Simulation summary

monoclinic cerium phosphate by r²SCAN+U => net magnetic moment 1.00 μB per formula unit
V2FeB2H (space group P4/mbm) by r2SCAN meta-GGA => net magnetic moment 0.00 μB per formula unit
Nd3HoZr4O14 (space group R-3m) by r2SCAN meta-GGA (remark: 4f moments left out) => net magnetic moment 0.00 μB per formula unit
Zr5PdGe2 (space group Cmcm) by r2SCAN meta-GGA => net magnetic moment 0.00 μB per formula unit
ZrMoN2 (space group Pnma) by r²SCANh => net magnetic moment 0.00 μB per formula unit
W2VO6 (space group P4_2/mnm) by r2SCAN meta-GGA (remark: other calculations of this phase find no net moment) => net magnetic moment 2.83 μB per formula unit
V4MnNiIrSn (space group Pmmm) by r2SCAN meta-GGA => net magnetic moment 2.01 μB per formula unit
Fe3As (space group P6_3/mmc) by DFT-LDA => net magnetic moment 6.98 μB per formula unit
Ru2Os8B13H (space group R3m) by r2SCAN meta-GGA => net magnetic moment 0.00 μB per formula unit
HfTe5 (space group Cmcm) by rev-vdW-DF2 => net magnetic moment 0.00 μB per formula unit
CrPd2Ag6 (space group C2/m) by vdW-DF-C09 (remark: another spin order may be lower) => net magnetic moment 4.05 μB per formula unit
CoPtAl2 (space group P3m1) by DFT (PBEsol) (remark: doubtful; another spin order may be lower) => net magnetic moment 1.21 μB per formula unit